Simulation summary

## SrZnGa3 (space group I-4m2)
r²SCAN results
shear modulus μ: 39.6 GPa
E-modulus: 97.2 GPa
Poisson ratio (ν): 0.23
ρ_calc: 5.90 g/cm3
K: 59.2 GPa
universal elastic anisotropy index: 0.06

## Cu2CdSiSe2S2 (space group C2)
r²SCAN results
pressure coefficient dω/dp of the highest optical phonon: 8.5 cm-1/GPa
Grüneisen parameter γi of the highest-wavenumber mode: 1.30
minimum mode Grüneisen parameter for frequencies at or above 50 cm-1: -1.9
B: 74 GPa

## tungsten pentafluoride (space group C2/c)
r2SCAN+U+rVV10 results
saturation magnetisation μ_0M_s: 0.14 T

## ZrTaOx glass (Zr:Ta = 91:9)
r2SCAN+rVV10 results
remark: a learned potential made the glass
ion-clamped dielectric constant: 4.79
ε(0): 25.2

## Ba2Mn2Sb2O (space group P63/mmc)
r2SCAN+rVV10 results
E_above_hull: 0.0 meV atom⁻¹
cohesion energy: 4.23 eV per atom
ρ_calc: 5.64 g/cm3
formation energy E_f calculated with spin–orbit coupling (SOC): -1.398 eV per atom

## Gd7LuO12 (space group I212121), at 600 K
r²SCAN results
phononic part of the thermal conductivity for heat flow along the crystallographic a axis: 4.8 W/(m·K)
lattice contribution to the b-axis thermal conductivity: 4.9 W/(m·K)
κph ∥ c: 4.7 W/(m·K)

## Ta2Cr3Ni (space group R-3m)
PET-OMat-S (machine-learned potential) results
remark: without LO-TO splitting
ω_max(Γ): 341 1/cm

## Tl2WBr6 (space group I4/m)
r2SCAN+U+rVV10 results
ab-plane effective electron mass: 2.8 mₑ
me* along c: 8.3 mₑ

## YNi4Pt (space group F-43m)
r2SCAN+SOC results
orbital moment μL of Y for spins parallel to the a axis: -0.002 μ_B
orbital moment μL of Ni for spins parallel to the a axis: 0.031 μ_B
orbital moment μL of Pt for spins parallel to the a axis: 0.081 μ_B

## CuMg2Nb2O8 (space group C2/c)
r²SCAN results
remark: elastically unstable
C11: 221 GPa
C12: 90.2 GPa
C13: 98.4 GPa
C22: 220 GPa
C23: 102 GPa
C33: 295 GPa

## HoCuAl(10-10) slab (space group P-62m), Ho-terminated, with Cu beneath
r²SCAN results
workfunction: 3.2 eV

## NbI2Cl5 (space group I4mm)
HSE06 results
highest I on-site moment magnitude within atom-centered spheres: 0.15 μ_B

## Ag2Ga2TeSe3 (space group C2)
r2SCAN and r2SCAN+rVV10 results
remark: signs depend on the cell's orientation
ionic contribution to the Pockels coefficient r32: -0.71 pm/V
ionic contribution to the Pockels coefficient r43: -0.57 pm/V
ionic contribution to the Pockels coefficient r63: -0.51 pm/V
ionic contribution to the Pockels coefficient r52: -0.43 pm/V
ionic contribution to the Pockels coefficient r41: -0.21 pm/V
ionic contribution to the Pockels coefficient r12: 0.80 pm/V

## TaMnNiPt (space group Pmmm)
r²SCAN results
ε1 at 633 nm: 8.0
absorptive part ε2 of the complex permittivity for 633 nm light: 29

## K3TiCl7 (space group Cm)
r2SCAN+rVV10 shifted to the HSE06 gap results
long-wavelength refractive index: 1.79
ε∞: 3.21
index of refraction at 589 nm: 1.87
static electronic birefringence: 0.037
birefringence value (Δn) at λ = 589 nm: 0.061
Abbe number: 11

## SmSI(0001) (R-3m)/PbTi3O7(001) (P21/m)
r2SCAN+rVV10 with HSE06 band edges results
remark: 4f levels left out
valence band lineup (SmSI measured from PbTi3O7): 0.615 eV
conduction band lineup (SmSI measured from PbTi3O7): 0.505 eV

## BaMn2AsP (space group I4mm)
r²SCAN results
rms displacement of Ba along c at 298 K: 0.112 Å
r.m.s. amplitude of thermal vibration of Ba transverse to the c-axis at T = 298 K: 0.111 Å
rms displacement of Mn along c at 298 K: 0.099 Å
r.m.s. amplitude of thermal vibration of Mn transverse to the c-axis at T = 298 K: 0.086 Å
rms displacement of As along c at 298 K: 0.090 Å
r.m.s. amplitude of thermal vibration of As transverse to the c-axis at T = 298 K: 0.090 Å

## Ba2TcO4 (space group I4/mmm)
r²SCAN results
net magnetic moment μ: 0.0 Bohr magnetons per atom

## SrEuI4 (space group P2/m)
r2SCAN+rVV10 results
in-plane hole effective mass: 28 mₑ
valence-band density-of-states effective mass: 20 mₑ
hole effective density of states (Nv) at room temperature: 2.3e+21 cm⁻³
VB1–VB2 splitting in the spin channel of the VBM: 0.00 eV
energy offset to the valence-band maximum of the other spin channel: 2.54 eV

## 1:2 ordered perovskite barium zinc tantalate(0001) slab
r2SCAN+rVV10 results
remark: may be polar
surface energy: 1.9 J m⁻²

## Cu2ZnSiTe2S2 (space group C2), at 300 K
r²SCAN results
size of cubic forces relative to harmonic forces in per cent for classical thermal motion: 21
percentage of the inverse lifetime of heat-carrying phonons due to four-phonon collisions: 12
coherences' conductivity κC as a percentage of total lattice thermal conductivity: 1

## Rh2TiSn (space group I4/mmm)
OFR2 results
formation energy per atom: -0.7 eV per atom

## Mg3Cd2Zn3O8 (space group Cm), N substituting for O (site 4 of 8), 1 in 16
r²SCAN results
total magnetization of the cell: 1 μ_B
maximum local spin moment: 0.620 μ_B

## Cu2Ti5O11(1 0 0) slab (space group P-1), on: cation
r2SCAN+U results
E_ads (CO, metal/metalloid ion site): -1.39 eV
E_ads (H2O, metal/metalloid ion site): -0.92 eV
CO adsorption energy minus H2O adsorption energy on a metal/metalloid cation: -0.47 eV